Calculated properties

According to r²SCAN+rVV10, SiTe2 (C2/c, No. 15) has a unit cell volume of 1179 Å³ and a number of formula units Z of 12.